DFT results

Calculations on BiAlRuTe$_{5}$ [Pmn2$_{1}$] with PET-MAD, harmonic, at constant volume, on a structure that the potential relaxed and DFT didn't yield a harmonic heat capacity at 298 K by a learned potential of 190.4 J/(mol K).
With DFT-r2SCAN, we obtain for MgGa$_{2}$GeN$_{4}$ [I$\bar{4}$2m] a vibrational entropy (50 K) of 4.0 J/(mol K), a vibrational entropy (100 K) of 22.4 J/(mol K), a vibrational entropy (200 K) of 72.0 J/(mol K), a vibrational entropy (298 K) of 120.0 J/(mol K), a vibrational entropy (600 K) of 232.8 J/(mol K) and a vibrational entropy (1000 K) of 328.0 J/(mol K).